First-principles data

GaSbO4 (I4_1md, #109), temperature: 300, bands: hse06, carriers: electrons, doping: 19 | strained cells' stresses (r2SCAN) | longitudinal (P-wave) modulus fed into AMSET: 362 GPa
Se2S (P2/c), temperature: 600, bands: hse06, carriers: holes, doping: 19 | strained cells' stresses (r2SCAN+rVV10) | longitudinal (P-wave) modulus fed into AMSET: 29 GPa
CuMg2GaSe4 (I-42m, #121) | strained cells' stresses (r2SCAN) | longitudinal (P-wave) modulus fed into AMSET: 87 GPa